| Compound | Symmetry | Case | Theory | Remark | Formation energy with Fermi level in mid gap [eV] |
|---|---|---|---|---|---|
| lead diselenide | Pa-3 | selenium monovacancy, in the growth that favours it most | r²SCAN+rVV10 with HSE06 band edges | further charges may be stable; From another starting structure this defect rearranged the whole cell, so a lower form exists, its energies are upper limits, and its levels may be wrong | 0.33 |
| 3C-SiC | F-43m | Cu on C's site, in the growth that favours it most | r²SCAN with HSE06 band edges | further charges may be stable | 5.03 |
| monoclinic lanthanum tantalate | - | substitutional cobalt on the tantalum site, in the growth that favours it most | r²SCAN with HSE06 band edges | - | 1.18 |
| Rb2Pt3S4 | Fmmm | interstitial Pt, in the growth that favours it most | r²SCAN+rVV10 with HSE06 band edges | - | 1.81 |
| aktashite (Cu6Hg3As4S12) | - | substitutional erbium on the mercury site, in the growth that favours it most | r²SCAN with HSE06 band edges | further charges may be stable | 1.64 |
| YB3O6 | Ibam | Si on B's site, site 8j at 0.12 0.31 0, in the growth that favours it most | r²SCAN with HSE06 band edges | - | 0.86 |
| fluoroperovskite cesium calcium fluoride | - | substitutional sodium on the calcium site, in the growth that favours it most | r²SCAN with HSE06 band edges | further charges may be stable | -1.70 |
| YPS | Pnma | phosphorus monovacancy, in the growth that favours it most | r²SCAN with HSE06 band edges | - | 1.18 |